r2SCAN+D3(BJ)-ATM run on ThAs (Pm-3m) finished: volume of the conventional unit cell (Z = 1) = 48.05 Å³
r2SCAN run on cesium platinum silicide CsPt4Si4 (No. 97) finished: volume of the conventional unit cell (Z = 2) = 339.5 Å³, volume per atom = 18.86 Å³
r2SCAN run on AlIn4P4As (No. 8) finished: volume of the conventional unit cell = 501.1 Å³, number of formula units Z = 2, volume per atom = 25.05 Å³
r2SCAN run on intermetallic Ti6ZnGa (No. 123) finished: volume of the conventional unit cell (8 atoms) = 129.3 Å³, volume per atom = 16.16 Å³
PBEsol run on Zr3CoNi2Ga3 (P-62m) finished: volume of the conventional unit cell = 136.8 Å³, number of formula units Z = 1, volume per atom = 15.20 Å³
r2SCAN run on TaZnGa2 (P4/mmm) finished: volume of the conventional unit cell (Z = 1) = 61.12 Å³, volume per atom = 15.28 Å³
r2SCAN-L run on β-tin finished: volume of the conventional unit cell (4 atoms) = 112.4 Å³
PBEsol run on In3GaAsSb3 (Pmm2) finished: volume of the conventional unit cell (8 atoms) = 251.4 Å³
r2SCAN run on Sm2ReBC (Pnma) finished: volume of the conventional unit cell = 370.4 Å³, number of formula units Z = 4, volume per atom = 18.52 Å³
r2SCAN+rVV10 run on Co2Mn2O5(OH)3 (Pm) finished: volume of the conventional unit cell (15 atoms) = 114.5 Å³
RPBE run on iridium germanide IrGe (No. 62) finished: volume of the conventional unit cell (Z = 4) = 130.3 Å³
r2SCAN run on zinc cadmium selenide ZnCd5Se6 (No. 5) finished: volume of the conventional unit cell = 592.8 Å³, number of atoms in the cell = 24, volume per atom = 24.70 Å³